Crystal & Space group & System & Method & Remark & Result \\
\hline
K$_2$Se$_2$ (dipotassium diselenide) & P-62m & - & r²SCAN+rVV10 and r²SCAN & signs depend on the cell's orientation & piezoelectric constant e$_{11}$ -0.03 C/m2 \\
FeZnGe$_2$O$_6$ & C2/c & - & r²SCAN+U & - & elastic stiffness constant C$_{44}$ 66.2 GPa; elastic stiffness constant C$_{55}$ 44.9 GPa; elastic stiffness constant C$_{66}$ 39.8 GPa; elastic stiffness constant C$_{15}$ 37.7 GPa; elastic stiffness constant C$_{25}$ 35.1 GPa; elastic stiffness constant C$_{35}$ 24.7 GPa \\
pyrochlore Y2Ti2O7 & Fd-3m & ion: Cu, by: interstitial, directions: 1 & HSE06 (on a learned potential's structures, which DFT didn't relax again where its forces were small, with any size correction from that potential's own relaxations, and in HSE06's lattice) & - & HSE06 diffusion barrier for interstitial copper along the most favourable path 1.303 eV \\
NbAgS$_3$ & P3$_1$ & - & r2SCAN & - & ρ$_{calc}$ 4.53 g/cm3; ΔE vs. competing phases 36 meV/atom; cohesive energy per atom 4.38 eV/atom \\
NpPaN$_2$Se & I4mm & - & r2SCAN & - & convex hull distance ΔE$_{hull}$ 0.0 meV/atom; cohesive energy per atom 6.51 eV/atom; ρ$_{calc}$ 10.24 g/cm3; formation enthalpy with spin-orbit coupling -1.917 eV/atom \\
Ru2AlSi & Fm-3m & - & r2SCAN & - & ε″ (interband, 0.5 eV) 9.1; ε″ (interband, 0.75 eV) 2.6; ε″ (interband, 1 eV) 1.4; ε″ (interband, 1.25 eV) 0.94; ε″ (interband, 1.5 eV) 0.82; ε″ (interband, 2 eV) 3.1 \\
non-crystalline Hf–Y–Zr–O (18.7 at.% Hf, 11.6 at.% Y, 4.9 at.% Zr and 64.7 at.% O) & - & - & r2SCAN & a learned potential made the glass & static k value 20.125 \\
Pt$_6$Ca$_2$Si$_3$ & P-62m & - & r2SCAN & - & G-modulus 47.2 GPa; Young's modulus of elasticity 128 GPa \\
IrLiRbCl$_6$ & P312 & - & r²SCAN+rVV10 & - & convex hull distance ΔE$_{hull}$ 63 meV/atom; cohesive energy per atom 3.35 eV/atom; ρ$_{calc}$ 3.33 g/cm3; formation enthalpy with spin-orbit coupling -1.377 eV/atom; spin-orbit-corrected cohesive energy E$_{coh}$ 3.26 eV/atom \\
ZrHf$_2$GeO$_8$ & I-42m & - & r2SCAN & - & maximum polar-mode LO frequency ω$_{LO}$ 795 cm⁻¹ \\
La$_2$O$_2$Se (lanthanum oxyselenide) & P-3m1 & Se on the O site (Se$_{\mathrm{O}}$) & r²SCAN with HSE06 band edges & - & PL band width W(300 K) for electron capture by the +1 state 0.44 eV \\
Ti6Co5Ir & Immm & - & r²SCAN + spin-orbit coupling & - & magnetic hardness parameter κ 1.24; theoretical limit of the magnetic energy product (BH)_max 28 kJ/m³; net spin magnetization 0.38 T \\
Na2Sc2B2TeO10 & P21/c & Si on B's site & the study of a defect in HSE06 (on r²SCAN's structures) & - & E$_A$ − E$_{VBM}$ of the defect (HSE06) 3.39 eV; depth of the deepest CTL from the closest band edge (HSE06 hybrid functional) 1.88 eV; HSE06 dopant donor ionization energy E$_C$ − E$_D$ 1.88 eV \\
Ba$_4$As$_3$ & I-43d & - & r²SCAN+rVV10 & - & maximum local magnetic moment 0.08 Bohr magnetons; saturation magnetic polarisation J$_s$ 0.02 T; magnitude of the spin polarisation P at the Fermi energy 20 % \\
TiFe$_2$BaO$_6$ & R-3m & - & r²SCAN+U & - & cell volume per atom 13.3 Å3/atom \\
Sr$_2$ZnSi$_2$O$_7$ (distrontium zinc disilicate) & P-42$_1$m & Al substituting for Si (Al$_{\mathrm{Si}}$) & r²SCAN with HSE06 band edges & further charges may be stable & unpaired-spin count for q = 0 1; unpaired-spin count for q = -1 0.00 \\
SrCaNi8Sn4 & I422 & - & r2SCAN & - & mean Bader atomic volume of strontium 18.1 Å³; mean Bader atomic volume of calcium 14.2 Å³; mean Bader atomic volume of nickel 14.4 Å³; mean Bader atomic volume of tin 21.2 Å³ \\
VBaTeO$_6$ & P-31c & - & r2SCAN & - & B$_0$ 98 GPa \\
Ga$_3$MgSr$_4$ & Pmm2 & - & r2SCAN & - & V$_{zz}$ at the Mg nucleus 1.57 ×10²¹ V/m²; magnesium electric field gradient (EFG) asymmetry parameter 0.06; absolute value of the nuclear quadrupole coupling constant of magnesium 7.57 MHz; maximum magnesium nuclear quadrupole resonance (NQR) frequency 2.27 MHz \\
Mn$_7$Cr$_2$Zr$_3$ & R-3m & - & r2SCAN & - & G-modulus 73.0 GPa; Young's modulus of elasticity 169 GPa; transverse contraction ratio 0.16; ρ$_{calc}$ 6.56 g/cm3; B 81.8 GPa; A^U 0.17 \\
AgOsTaO$_6$ & P312 & - & HSE06 & - & calculated band gap 0.00 eV \\
Ni$_3$CoMgO$_8$ & R-3m & ε$_{biax}$ = +1.5% in the (11-20) plane & r2SCAN & - & DOS near E$_F$ (about ±0.4 eV) 0.659 states/eV per atom; E$_{strain}$ 3.274 meV/atom; mean in-plane stress σ$_∥$ (positive = tensile) 3.414 GPa \\
La$_5$P$_4$Sb & C2/m & (100)-oriented surface, 12.4-Å-thick slab & PET-OMAD-S (machine-learned potential) & - & γ$_{surf}$ 1.09 J/m² \\
Ca$_4$O(PO$_4$)$_2$ (TetCP) & P2$_1$ & - & r²SCAN + spin-orbit coupling & - & spin-orbit-induced spin splitting in the valence band 0.00 meV; energy separation of the spin-split conduction bands 0.00 meV \\
CaZrAs$_2$O$_8$ & I-4m2 & - & r2SCAN & signs depend on the cell's orientation & electronic contribution to the electro-optic coefficient r51 0.83 pm/V; electronic contribution to the electro-optic coefficient r13 0.98 pm/V \\
β-ZnPrPO & R-3m & - & r2SCAN & - & average on-site force constant of Pr 186 N/m; average on-site force constant of Zn 86 N/m; average on-site force constant of P 143 N/m; average on-site force constant of O 140 N/m \\
ZnMg$_4$Se$_5$ & R3m & Pr substituting for Zn (Pr$_{\mathrm{Zn}}$), in the growth limit that most favours this defect & r²SCAN+rVV10 with HSE06 band edges & further charges may be stable & defect formation enthalpy with the Fermi energy at midgap 0.81 eV \\
Au2InGaTe4 & I-4 & at 8 GPa & HSE06 & - & cell volume per atom 28.1 Å3/atom \\
TlCuSO$_5$H & P2$_1$/m & - & r²SCAN+U+rVV10 & - & H 1s orbital occupancy per atom 0.3; hydrogen 1s band centre (filled states only, valence band top at zero) -6.31 eV; S 3p orbital occupancy per atom 1.2; sulfur 3p band centre (filled states only, valence band top at zero) -6.39 eV; O 2p orbital occupancy per atom 4.9; oxygen 2p band centre (filled states only, valence band top at zero) -3.35 eV \\
Zr$_2$MgN & R3m & - & r2SCAN & - & average Bader charge of Zr 0.72 e \\
MnAl(HPO$_4$)$_2$(OH)·6H$_2$O & P-1 & - & r²SCAN+U+rVV10 & - & formation enthalpy -1.64 eV/atom \\
L21 InPd$_2$Sc & - & Au substituting for Pd (Au$_{\mathrm{Pd}}$), substituted fraction x = 1/16 & optB88-vdW & - & DOS near E$_F$ (about ±0.4 eV) 0.533 states/eV per atom \\